Task: estimate the GGA-PBE result for Pb2FeSe2Te (P3m1) (remark: another spin order may be lower).
Answer: net moment per formula unit 3.75 μB

Task: estimate the GGA-PBEsol result for OsSnS (Pmn2_1).
Answer: total spin moment 0.00 μB/formula unit

Task: estimate the PBE+U result for Ni2Y2Sr4O9 (Fmmm).
Answer: total magnetic moment per formula unit 0.00 μB

Q: What does HISS give for MnSiO3 (R-3)?
A: The net moment is 0.00 μB/formula unit.

Task: estimate the HSE result for Y16BC7S8 (P-1) (remark: the magnetic order is undecided).
Answer: net moment per formula unit 0.00 μB

Q: What does GGA-PBE give for TaTi2 (I4/mmm)?
A: The net moment is 0.00 μB/formula unit.

Q: What does r²SCAN give for Mo2AlNi (Cmmm)?
A: The total magnetic moment is 0.43 μB/formula unit.

Q: What does r²SCAN give for B2O3 (Cc)?
A: The magnetic moment is 0.00 μB/formula unit.

Task: estimate the HSE result for VInCaF6 (P312).
Answer: net magnetic moment 2.00 μB per formula unit

Task: estimate the r²SCAN result for Ti4CrSe8 (C2/m).
Answer: total spin moment 0.00 μB/formula unit

Q: What does vdW-DF3-opt2 give for MgGa2S4 (I-4)?
A: The net moment is 0.00 μB/formula unit.

Q: What does r²SCAN give for RaVF6 (R-3m)?
A: The net magnetic moment is 1.00 μB per formula unit.

Q: What does r²SCAN give for CoNiTlSe2 (I-4m2)?
A: The net moment is 0.00 μB/formula unit.

Q: What does r²SCAN+U give for Sr2CuSe3O9 (P-1)?
A: The net magnetic moment per formula unit is 0.00 μB.

Q: What does GGA-PBE give for RuHfPb2O6 (C2/m) (remark: another spin order may be lower)?
A: The total magnetic moment is 2.0 μB per formula unit.

Q: What does r²SCAN give for Tc6W42Si11 (P4mm)?
A: The net magnetic moment is 0.00 μB per formula unit.

Task: estimate the r²SCAN result for La8Hf15NbIr16 (P-4m2).
Answer: magnetic moment 0.00 μB per formula unit

Task: estimate the HSE result for AlIn3N4 (Cm).
Answer: total spin moment 0.00 μB/formula unit

Q: What does r²SCAN give for Au4K3Te4 (P6_3/mmc)?
A: The net moment is 0.00 μB/formula unit.

Task: estimate the r²SCAN+rVV10 result for ThZrCl8 (I-4m2).
Answer: net magnetic moment 0.00 μB/formula unit

Q: What does GGA-PBE give for Pb2(BO3)Br (P321)?
A: The magnetic moment is 0.00 μB/formula unit.

Q: What does r²SCAN give for MgRhGe (Pnma)?
A: The total magnetic moment is 0.00 μB per formula unit.

Q: What does revTPSS give for MnFe (Pm-3m) (remark: doubtful: the result may owe much to the strain of another method's geometry; other calculations of this phase find no net moment)?
A: The total spin moment is 3.43 μB/formula unit.

Q: What does GGA-PBE give for CoCuSe2 (P3m1) (remark: not the ground state)?
A: The net magnetic moment per formula unit is 1.36 μB.

Task: estimate the r²SCAN result for Ni2CaSrO4 (I4/mmm).
Answer: net magnetic moment per formula unit 1.65 μB

Q: What does r²SCAN+rVV10 give for Ag2HgSiSe4 (I-42m)?
A: The total spin moment per formula unit is 0.00 μB.

Q: What does r²SCAN give for GaFe5Zr2B2 (P4/mbm)?
A: The net moment per formula unit is 0.00 μB.

Task: estimate the r²SCAN result for Sn2Mg2Ba (P4/nmm).
Answer: total magnetic moment 0.00 μB per formula unit

Q: What does r²SCAN+rVV10 give for TaAu2AgSe4 (P-42m)?
A: The total magnetic moment is 0.00 μB per formula unit.

Task: estimate the GGA-PBEsol result for SnCoRhCeSi (Imm2).
Answer: magnetic moment 0.00 μB/formula unit

Q: What does r²SCAN+rVV10 give for As4S3 (P63mc)?
A: The net moment per formula unit is 0.00 μB.

Q: What does r²SCAN+U give for Ti3SrO4 (P2_1)?
A: The magnetic moment per formula unit is 0.00 μB.